Simulation summary

Compound & Symmetry & Functional & Result \\
\hline
cubic HfAuCu4 & No. 216 & r²SCAN & unit cell volume (24 atoms) 326.9 Å³; volume per atom 13.62 Å³ \\
orthorhombic Sc2AlSi2 & No. 71 & r²SCAN & unit cell volume 174.9 Å³; number of formula units Z 2; volume per atom 17.49 Å³ \\
monoclinic CsCoCl4 & No. 14 & r²SCAN+rVV10 & unit cell volume (24 atoms) 611.8 Å³ \\
Sn3GeO4 & P1 & r²SCAN+rVV10 & unit cell volume 145.0 Å³; number of formula units Z 1 \\
rhombohedral Zn2PbGeO6 & No. 146 & GGA-PBEsol & unit cell volume (hexagonal axes) 329.2 Å³; number of atoms in the cell 30; volume per atom 10.97 Å³ \\
tetragonal LaMg4Ga2 & No. 136 & r²SCAN & unit cell volume 318.9 Å³; number of atoms in the cell 14 \\
tetragonal SnZnS2 & No. 123 & RPBE & unit cell volume 81.06 Å³; number of atoms in the cell 4; volume per atom 20.27 Å³ \\
tetragonal FrRbK2OCl2 & No. 107 & r²SCAN+D3(BJ)-ATM & unit cell volume 449.0 Å³; number of atoms in the cell 14; volume per atom 32.07 Å³ \\